Calculations on Ti$_3$Co$_3$Ge$_2$Si (space group P$\bar{6}$2m) with PBEsol yield a net magnetic moment of 0.30 μB/formula unit.
With r2SCAN, we obtain for Zr$_3$Be$_4$Si$_2$ (space group P$\bar{3}$m1) (remark: the magnetic order is undecided) a total magnetic moment per formula unit of 0.00 μB.
With r2SCAN, we obtain for NaLi2Sn (space group Fm-3m) a total spin moment per formula unit of 0.00 μB.
With LDA, we obtain for double perovskite barium iron molybdate a net magnetic moment of 4.00 μB per formula unit.